{"formula": "MgScTa₂N₄", "sg": "P2/m, no. 10", "xc": "r2SCAN", "energy above the ground-state hull [meV per atom]": 119, "cohesive energy E_c [eV atom⁻¹]": 6.60, "electronic DOS g(E_F) [per eV per atom]": 0.31, "bare linear specific-heat coefficient γ_b [mJ/(mol K²)]": 5.92, "density ρ [g/cm^3]": 9.55, "DFT+SOC formation energy [eV atom⁻¹]": -1.492}
{"formula": "CeNp₂Zr₃N₆", "sg": "C2/m, no. 12", "xc": "r2SCAN", "energy above the ground-state hull [meV per atom]": 0.0, "cohesive energy E_c [eV atom⁻¹]": 6.70, "electronic DOS g(E_F) [per eV per atom]": 0.41, "bare linear specific-heat coefficient γ_b [mJ/(mol K²)]": 11.5, "density ρ [g/cm^3]": 9.89, "DFT+SOC formation energy [eV atom⁻¹]": -1.813}
{"formula": "CaScS2", "sg": "R-3m", "xc": "r2SCAN", "energy above the ground-state hull [meV per atom]": 47, "cohesive energy E_c [eV atom⁻¹]": 5.25, "electronic DOS g(E_F) [per eV per atom]": 0.42, "bare linear specific-heat coefficient γ_b [mJ/(mol K²)]": 3.96, "density ρ [g/cm^3]": 3.10}
{"formula": "Rb2Ce2TiS6", "sg": "C2/m", "xc": "r2SCAN+rVV10", "energy above the ground-state hull [meV per atom]": 85, "cohesive energy E_c [eV atom⁻¹]": 4.96, "electronic DOS g(E_F) [per eV per atom]": 0.78, "bare linear specific-heat coefficient γ_b [mJ/(mol K²)]": 20.1, "density ρ [g/cm^3]": 3.62}